DFT results

| Crystal | Symmetry | Case | Method | Result |
|---|---|---|---|---|
| Nb5Si3 | #140 | - | r²SCAN | 4d-projected local density of states at the Fermi level per eV per niobium atom 0.53; 3p-projected local density of states at the Fermi level per eV per silicon atom 0.071 |
| Nd2InGa | P4/mmm | on the lattice of La2InGa | PBEsol | net spin moment 1.9 μB/atom |
| Ba2AlTaS6 | R-3m | - | r²SCAN | enthalpy of formation -1.7 eV atom⁻¹ |
| AuNp(PO4)2 | P-1 | - | r²SCAN shifted to the HSE06 gap | computed energy difference ΔE (absorption onset minus band gap) 0.04 eV; direct optical absorption onset E_onset at 10 μm⁻¹ 1.48 eV; α_direct at λ = 589 nm 16 per μm; theoretical maximum power conversion efficiency of a 0.5 μm thick solar cell from direct absorption 31.1 % |
| Sn2Pb3SeTe4 | #160 | - | rVV10 | mass density 7.094 g/cm³; avg. NN distance rNN 3.216 Å; cell length a 4.575 Å; mean bond length between the Pb site and its 3 nearest neighbours 3.279 Å |
| Y2RhPtIn4 | #38 | - | r²SCAN | ρλ along the worst axis 17.3 ×10⁻¹⁶ Ω m² |
| MgPt5Sb | #123 | - | r²SCAN | DOS at the Fermi level 0.43 per eV per atom |
| Zr2CoRu | #123 | - | r²SCAN | ρλ along the worst axis 14.7 ×10⁻¹⁶ Ω m²; current spin polarization 38 % |